compound	space group	functional	remark	result
rhombohedral Na2VSi3O9	R3, #146	PBE+U	another spin order may be lower	magnetic moment 1.01 μB/formula unit
hexagonal Pd2Au7P	P-6m2, #187	DFT (r2SCAN)	-	magnetic moment per formula unit 0.00 μB
monoclinic Na2Pb3S4	C2/c, #15	r2SCANh	-	magnetic moment 0.00 μB per formula unit
rhombohedral CaMg3(CO3)4	R32, #155	DFT (r2SCAN)	-	total spin moment 0.00 μB per formula unit
monoclinic Ni2Al2O5	C2/m, #12	r2SCAN+U	-	net magnetic moment 0.00 μB per formula unit
Ca3ScCrO6	R-3c	DFT (r2SCAN)	-	total magnetic moment per formula unit 0.00 μB
orthorhombic Mn5Ge2P	Cmcm, #63	DFT (r2SCAN)	the magnetic order is undecided	total spin moment per formula unit 14.77 μB
beta-NiZn	Pm-3m	DFT (r2SCAN)	the magnetic order is undecided	total magnetic moment per formula unit 0.19 μ_B
Li3YBi2	P-3m1	DFT (r2SCAN)	-	magnetic moment per formula unit 0.00 μB
tetragonal LiNbO3	I4mm, #107	DFT (r2SCAN)	-	magnetic moment 0.00 μB per formula unit
cubic CsNbN2	Fd-3m, #227	r2SCAN+rVV10	-	net moment per formula unit 0.00 μB
rhombohedral CoFe	R-3m, #166	DFT-PBEsol	-	net moment 3.89 μB/formula unit
orthorhombic Na2SbH	Cmcm, #63	DFT (r2SCAN)	-	total magnetic moment 0.00 μB/formula unit
Mn2CrTi3(PO4)6	R3	r2SCAN+U	-	magnetic moment 6.00 μB per formula unit
orthorhombic BiAlSe3	Ama2, #40	r2SCAN+rVV10	-	net moment 0.00 μB/formula unit
rhombohedral La5Sc	R32, #155	DFT (r2SCAN)	-	net moment 0.00 μB/formula unit
spinel CdFe2O4	-	r2SCAN+D3	in its own antiferromagnetic order	net moment per formula unit 0.00 μB
rhombohedral Eu2SI	R-3m, #166	r2SCAN+rVV10	-	magnetic moment 0.00 μB per formula unit
B20 CrGe	P213, #198	hybrid DFT (HSE06)	doubtful: the cells may be in different spin or electronic states, so their differences needn't come from the stated change; other calculations of this phase find no net moment	total spin moment 3.48 μB per formula unit
monoclinic CoPdSe4	P21/c, #14	DFT (r2SCAN)	-	total spin moment 1.35 μB/formula unit
PbTiTeO6	P312	DFT (r2SCAN)	-	total spin moment 0.00 μB per formula unit
tetragonal Li5MgSe	P4/mmm, #123	DFT (r2SCAN)	-	total magnetic moment 0.3 μB per formula unit
monoclinic Li2MgPuSe4	P2/m, #10	DFT (r2SCAN)	-	total magnetic moment 0.00 μB per formula unit
cubic TiFe2Ga	Fm-3m, #225	DFT (LDA)	-	magnetic moment per formula unit 0.84 μB
orthorhombic CeNb2O6	Cmmm, #65	DFT (r2SCAN)	the magnetic order is undecided	magnetic moment 0.34 μB/formula unit
tetragonal Fr3MoH8	I-42m, #121	DFT (r2SCAN)	-	total spin moment 0.00 μB per formula unit
triclinic Ni3V2O8	P-1, #2	DFT (r2SCAN)	another spin order may be lower	total spin moment 4.00 μB/formula unit
cubic RuMnCoSi	F-43m, #216	vdW-DF-cx	-	net moment 4.00 μB/formula unit
rhombohedral IrTe6Cl3	R-3c, #167	r2SCAN+D4	-	magnetic moment 0.00 μB/formula unit
WC-type TaN	-	r2SCAN+rVV10	-	net moment 0.00 μB/formula unit
trigonal FePt2	P-3m1, #164	rVV10	another spin order may be lower	magnetic moment 3.67 μB per formula unit
tetragonal MgZnSe2	P-4m2, #115	r2SCAN+rVV10	-	magnetic moment 0.00 μB/formula unit